Simulation summary

At the PBE+U level, MnO6Tb2V (P2_1/c) shows a unit-cell volume (Z = 2) of 240.4 Å³ and a volume per atom of 12.02 Å³.
At the r2SCAN meta-GGA level, CsBaCl3 (P4/mbm) shows a unit-cell volume of 402.3 Å³ and a number of atoms in the cell of 10.
At the BLYP level, Ir5Pd (P4/mmm) shows a unit-cell volume (Z = 1) of 92.54 Å³.
At the r2SCAN meta-GGA level, CGeHf2 (P6_3/mmc) shows a unit-cell volume of 126.4 Å³ and a number of formula units Z of 2.
At the r2SCAN meta-GGA level, Au4Ba8O16SrZr (P1) shows a unit-cell volume of 541.8 Å³ and a number of atoms in the cell of 30.
At the rigid-ion Morse (force field) level, SnSiO4 (P21) (remark: doubtful: it relaxed to a cell whose proportions differ from the given one's by over 8%) shows a unit-cell volume (12 atoms) of 174.2 Å³.
At the PET-OMat-S (machine-learned potential) level, NaH3N3C3O3Cl (R3m) shows a unit-cell volume (hexagonal axes, Z = 3) of 607.2 Å³.
According to DFT (PBEsol), Ag8InSn3 (Imm2) has a unit-cell volume of 452.2 Å³ and a number of atoms in the cell of 24.
According to r²SCAN+U, Li3Fe5O8 (P1) has a unit-cell volume (Z = 1) of 182.6 Å³.
At the HSE06 hybrid DFT level, BBe30CuSe32 (Pmm2) shows a unit-cell volume of 1091 Å³ and a number of formula units Z of 1.
According to r²SCAN+rVV10, BaKP (F-43m) has a unit-cell volume of 438.4 Å³ and a number of formula units Z of 4.
At the r2SCAN meta-GGA level, AlCo2La2Si (P4mm) shows a unit-cell volume of 124.2 Å³ and a number of atoms in the cell of 6.